CoAg$_{2}$CuSn$_{2}$ [Immm] by MS-PBEl (remark: not the ground state) -> DOS near E$_{F}$ (about ±0.2 eV) 0.517 states/eV per atom, spin polarisation of the electronic states near the Fermi level -33.55 %, highest spin magnetic moment among all atomic sites 1.389 Bohr magnetons
FeAu3 [P4/mmm] by DFT-r2SCAN -> Fe–Au nearest-neighbor distance 2.73 Å, nearest-neighbour spacing d(Au–Au) 2.85 Å
cobalt digermanide [Cmce] by DFT-r2SCAN -> ε$_{2}$ at 0.5 eV excluding the intraband (Drude) term 55, ε$_{2}$ at 0.75 eV excluding the intraband (Drude) term 42, ε$_{2}$ at 1 eV excluding the intraband (Drude) term 24, ε$_{2}$ at 1.25 eV excluding the intraband (Drude) term 20, ε$_{2}$ at 1.5 eV excluding the intraband (Drude) term 18, ε$_{2}$ at 2 eV excluding the intraband (Drude) term 14
C$_{7}$H$_{9}$ClN$_{4}$O [P$\bar{1}$] by r²SCAN+rVV10 -> hole mass 2° off [1$\bar{1}$0] 6.7 m_0, hole mass 34° off [110] 16 m_0, hole effective mass m$_{h}$* at 15° from the (001) normal 42 m_0
Te2PtS6 [C2/m], -0.75% uniaxial strain along [010] by HSE06+D3 -> theoretical E$_{g}$ (direct) 1.557 eV, elastic strain energy 0.532 meV atom⁻¹, uniaxial tensile stress (negative in compression) -0.887 GPa
Rb$_{2}$ZnSiTe$_{4}$ [I$\bar{4}$2m] by r²SCAN+rVV10 -> electron density-of-states effective mass 0.37 m_0, N$_{c}$ at 300 K 5.6e+18 cm^-3, E$_{CB2}$ − E$_{CB1}$ 2.10 eV, effective hole mass 0.79 m_0, m*$_{DOS}$,h 2.7 m_0, effective DOS N$_{v}$ (T = 300 K) 1.1e+20 cm^-3
MnGa$_{2}$TeO$_{8}$ [Cmmm], 600 K by r²SCAN+U -> frequency at 50% cumulative lattice thermal conductivity 100 1/cm, frequency at 90% cumulative lattice thermal conductivity 291 1/cm
dicalcium ferrite [Pnma] by DFT-HSE06 -> max. abs. magnetic moment per Fe atom (within atomic spheres) 3.94 Bohr magnetons, max. abs. magnetic moment per O atom (within atomic spheres) 0.12 Bohr magnetons; vs experiment: ordered moment = 4.5 μB (for Fe, 4.2 K)
MnPd [P4/mmm], +1% biaxial strain in the (001) plane by EV93 (remark: not the ground state) -> DOS near E$_{F}$ (about ±0.2 eV) 0.386 states/eV per atom, mean Fermi velocity ⟨v$_{F}$⟩ 6.482 10⁵ m/s, spin polarisation of the electronic states near the Fermi level -34.59 %, highest spin magnetic moment among all atomic sites 3.963 Bohr magnetons; vs experiment: unstrained MnPd (CuAuI type, P4/mmm): ordered moment = 4.4 μB (for Mn, 298 K, neutron diffraction)
GaAl3N4 [Pm], Mg on Ga's site by the study of a defect in DD-RSH-CAM (with r²SCAN's lattice and size correction) -> defect acceptor level above the VBM (DD-RSH-CAM) 1.29 eV, deepest defect level from the nearest band edge (DD-RSH-CAM) 1.29 eV
Tl$_{2}$Cu$_{2}$HfS$_{4}$ [C2/m] by the RPA on the rivals' mixture (on r²SCAN's orbitals) -> RPA energy with respect to decomposition products 10 meV atom⁻¹
MnRhF$_{6}$ [R$\bar{3}$] by DFT-PBEsol (remark: not the ground state) -> minimum optical phonon frequency ω$_{min}$ at the Γ point (imaginary modes negative) 114.0 1/cm
ZrTaNb$_{2}$ [Fm$\bar{3}$m] by DFT (LDA) -> DOS near E$_{F}$ (about ±0.2 eV) 1.688 states/eV per atom, mean Fermi velocity ⟨v$_{F}$⟩ 4.503 10⁵ m/s
Ba2CuAsO [P21/m] by r²SCAN+rVV10 -> C44 34.6 GPa, C55 27.0 GPa, C66 26.2 GPa, C15 1.7 GPa, C25 0.2 GPa, C35 4.1 GPa
B-tantalum(V) oxide [C2/c], B$_{\mathrm{i}}$ defect by r²SCAN with HSE06 band edges (remark: further charges may be stable) -> avg. phonon energy (h⁺ capture at q = +2) 95 meV
SrMgCl4 [I41/a] by r²SCAN+rVV10 -> electron density-of-states effective mass 0.39 m_0, N$_{c}$ at 300 K 6.1e+18 cm^-3, E$_{CB2}$ − E$_{CB1}$ 0.96 eV, effective hole mass 4.3 m_0, m*$_{DOS}$,h 10 m_0, effective DOS N$_{v}$ (T = 300 K) 8.3e+20 cm^-3
Nb$_{5}$CoRu$_{5}$Pt [Imm2] by DFT-r2SCAN (remark: doubtful: the cell and its end members may not have kept one structure) -> mixing energy relative to Nb$_{5}$Ru$_{6}$Pt and Nb$_{5}$Co$_{6}$Pt in the Immm structure -5.171 meV atom⁻¹
Ca$_{4}$AsNTe [Cmcm] by r²SCAN+rVV10 -> ΔH$_{f}$ -1.5 eV per atom
C$_{4}$Cl$_{6}$Ge$_{2}$O$_{4}$Ru [P2$_{1}$/c], at a pressure of 3 GPa by HSE06+D3 -> first-shell O bond distance (max.) 1.131 Å, change in cell volume -17.80 %
Ge$_{4}$Si$_{7}$C [P3m1] by DFT-PBEsol -> B$_{0}$ 90 GPa
BaSc2B2O7 [Cmcm] by r²SCAN+rVV10 (remark: doubtful: it includes the strain energy of another functional's geometry) -> ΔH$_{f}$ -3.3 eV per atom
Hf2RhGa [P4/mmm] by DFT-r2SCAN -> DOS near E$_{F}$ (about ±0.2 eV) 0.790 states/eV per atom, mean Fermi velocity ⟨v$_{F}$⟩ 4.237 10⁵ m/s
NiAuSb2 [P-3m1] by DFT-r2SCAN -> reflectivity for light of wavelength 450 nm 60 %, reflectivity for light of wavelength 550 nm 65 %, reflectivity for light of wavelength 633 nm 67 %, reflectivity for light of wavelength 650 nm 68 %
Li3Y2USe6 [C2/m] by DFT-r2SCAN -> Li–Se nearest-neighbor distance 2.79 Å, Y–Se nearest-neighbor distance 2.87 Å, U–Se nearest-neighbor distance 2.93 Å